Within DD-r2SCANH with spin-orbit coupling, orthorhombic strontium zirconate (SrZrO3) in Pnma is found to have an excess of the least direct gap over the band gap by DD-r2SCANH of 0.03 eV.